DFT results

Formula & Symmetry & System & Functional & Remark & Result \\
\hline
lithium strontium aluminum nitride (LiSrAl$_{3}$N$_{4}$) & P-1 & conduction-band electrons & HSE06+SOC & - & 300 K Seebeck coefficient when doped to 1e+18 carriers per cubic centimeter -416 μV K⁻¹; 300 K Seebeck coefficient when doped to 1e+19 carriers per cubic centimeter -223 μV K⁻¹; 300 K Seebeck coefficient when doped to 1e+20 carriers per cubic centimeter -71 μV K⁻¹; 300 K Seebeck coefficient when doped to 1e+21 carriers per cubic centimeter -47 μV K⁻¹ \\
indium sulfide (In$_{2}$S) & P31m & hole-type charge carriers & HSE06+SOC & - & 300 K Seebeck coefficient when doped to 1e+18 carriers per cubic centimeter 63 μV K⁻¹; 300 K Seebeck coefficient when doped to 1e+19 carriers per cubic centimeter 63 μV K⁻¹; 300 K Seebeck coefficient when doped to 1e+20 carriers per cubic centimeter 61 μV K⁻¹; 300 K Seebeck coefficient when doped to 1e+21 carriers per cubic centimeter 26 μV K⁻¹ \\
Ag1 S1 Se2 Sr1 Y1 & Cmcm & conduction-band electrons & HSE06+SOC & - & 300 K Seebeck coefficient when doped to 1e+18 carriers per cubic centimeter -437 μV K⁻¹; 300 K Seebeck coefficient when doped to 1e+19 carriers per cubic centimeter -245 μV K⁻¹; 300 K Seebeck coefficient when doped to 1e+20 carriers per cubic centimeter -90 μV K⁻¹; 300 K Seebeck coefficient when doped to 1e+21 carriers per cubic centimeter -27 μV K⁻¹ \\
orthorhombic perovskite SrPbO$_{3}$ & - & conduction-band electrons & r²SCAN+SOC & The undoped crystal's own electrons and holes change the coefficient by 10 μV/K or more up to 10¹⁸ per cm³ at 900 K, and the second set's often at heavier doping and lower temperature too. Those values hang on the gap, and on giving electrons and holes the same relaxation time. r2SCAN usually makes a gap too narrow & 300 K Seebeck coefficient when doped to 1e+18 carriers per cubic centimeter -426 μV K⁻¹; 300 K Seebeck coefficient when doped to 1e+19 carriers per cubic centimeter -233 μV K⁻¹; 300 K Seebeck coefficient when doped to 1e+20 carriers per cubic centimeter -79 μV K⁻¹ \\
TiRuIrIn & F-43m & holes & r²SCAN+SOC & The undoped crystal's own electrons and holes change the coefficient by 10 μV/K or more up to 10²⁰ per cm³ at 300 K, up to 10²⁰ at 600 K and up to 10²⁰ at 900 K, and the second set's often at heavier doping and lower temperature too. Those values, of which some even have their sign reversed, hang on the overlap, and on giving electrons and holes the same relaxation time. HSE06 gives these bands a gap of 0.26 eV & 300 K Seebeck coefficient when doped to 1e+18 carriers per cubic centimeter -28 μV K⁻¹; 300 K Seebeck coefficient when doped to 1e+19 carriers per cubic centimeter -24 μV K⁻¹; 300 K Seebeck coefficient when doped to 1e+20 carriers per cubic centimeter 15 μV K⁻¹; 300 K Seebeck coefficient when doped to 1e+21 carriers per cubic centimeter 19 μV K⁻¹ \\
barium zinc fluoride (BaZnF$_{4}$) & Cmc2$_{1}$ & conduction-band electrons & HSE06+SOC & - & 300 K Seebeck coefficient when doped to 1e+18 carriers per cubic centimeter -409 μV K⁻¹; 300 K Seebeck coefficient when doped to 1e+19 carriers per cubic centimeter -217 μV K⁻¹; 300 K Seebeck coefficient when doped to 1e+20 carriers per cubic centimeter -71 μV K⁻¹ \\
As1 O4 P1 & Pnma & conduction-band electrons & r²SCAN+SOC & - & 300 K Seebeck coefficient when doped to 1e+18 carriers per cubic centimeter -654 μV K⁻¹; 300 K Seebeck coefficient when doped to 1e+19 carriers per cubic centimeter -456 μV K⁻¹; 300 K Seebeck coefficient when doped to 1e+20 carriers per cubic centimeter -259 μV K⁻¹; 300 K Seebeck coefficient when doped to 1e+21 carriers per cubic centimeter -83 μV K⁻¹ \\
TlHCO$_{2}$ & Pnna & hole-type charge carriers & r²SCAN+SOC & - & 300 K Seebeck coefficient when doped to 1e+18 carriers per cubic centimeter 585 μV K⁻¹; 300 K Seebeck coefficient when doped to 1e+19 carriers per cubic centimeter 388 μV K⁻¹; 300 K Seebeck coefficient when doped to 1e+20 carriers per cubic centimeter 195 μV K⁻¹; 300 K Seebeck coefficient when doped to 1e+21 carriers per cubic centimeter 51 μV K⁻¹ \\